Simulation summary

| formula | symmetry | system | lab value | functional | remark | result |
|---|---|---|---|---|---|---|
| U2MnC3 | #71 | - | - | r²SCAN | - | E_form -0.26 eV atom⁻¹ |
| Cs2Zn2O3 | #12 | - | - | HSE | - | calculated minimum direct band gap 3.35 eV; calculated band gap including spin-orbit coupling 3.32 eV |
| iron(III) hydrogen pyrophosphate | #14 | - | - | r²SCAN+U | - | stiffness matrix element C46 6.4 GPa |
| In4As3Te | I-42m | - | - | the bands' velocities (r²SCAN, with PBEsol's spin-orbit correction) | - | plasma energy ħω_p (r2SCAN) 3.51 eV |
| Ba6NiIn2 | P-62m | wavelength: 633, thickness: 10 | - | PBEsol, for the best-conducting or the mean polarisation | - | lowest plasmon energy for the electric field along the most conductive direction or averaged over directions 8.09 eV |
| Ba2NiLi | #160 | - | - | HSE | - | lowest zone-center optical phonon frequency (negative if imaginary) 43.51 cm^-1 |
| NiPd5B | #8 | double counting: fixed, bands: pbesol, kelvin: 600 | - | PBEsol+DMFT at 600 K with a fixed double counting | - | proportion of states on the magnetic ions at the poorer edge of the DMFT band gap, defined as 0 if the gap is absent or set by a broad band 0.00 % |
| MnAl2Si (0001) surface | #194 | - | - | r²SCAN | - | γ_surf 1.57 J m⁻² |
| AgCdBi | #12 | - | - | N12 | - | D(E) averaged from about 0.2 eV below to about 0.2 eV above E_F 0.254 states/eV per atom |
| La6BiO12 | #148 | - | - | r²SCAN | - | theoretical density 6.51 g/cc |
| C2/m NbSb2(20-1) on Pna21 BeSiN2(100) | - | - | - | r²SCAN+rVV10 | this method failed a lab check: work of separation | work of separation per unit area 1.52 J m⁻² |
| potassium strontium carbonate fluoride | #187 | - | - | r²SCAN | - | bulk modulus K 50 GPa |
| HoAgSe2 | #109 | - | density = 7.42 g/cm³ (tetragonal, AgYbS2 type, X-ray) | r²SCAN | - | theoretical density 7.33 g/cc |
| Tl4VCl7 | #12 | - | - | r²SCAN+U+rVV10 | - | occupied Cl 3p band center relative to the valence band maximum -2.41 eV |
| CuBSeS | #9 | substitutional N impurity at the S site (N_S), in the growth regime where the defect forms most readily | - | r²SCAN with HSE06 band edges | - | defect formation energy at the valence band maximum (q = 0) 3.14 eV; defect formation energy at the valence band maximum (q = -1) 3.20 eV |
| wurtzite-kesterite silver zinc tin sulfide | - | -0.75% (001) biaxial strain | - | HISS+SOC | - | volume 22.9 Å³/atom |